With r2SCAN, we obtain for a neutral Mn vacancy in Mn5ON4 [Immm] (site 4i at 0 0 0.39, Mn-rich) an unrelaxed formation energy E_f of 2.58 eV and a change in net magnetic moment of 5 μB.
Calculations on the AlSb(001)–Sc interface with r2SCAN yield an energy per unit interface area of -1.19 J/m².
Calculations on Ti2IrPdCu2Al2 [P-4m2] with r2SCAN yield a spectral position of the reflectivity minimum of 480 nm and a R at the reflectance dip of 39 %.
Calculations on LiSr2TiN3 [P4/nmm] with HSE06 yield a calculated direct band gap of 0.53 eV.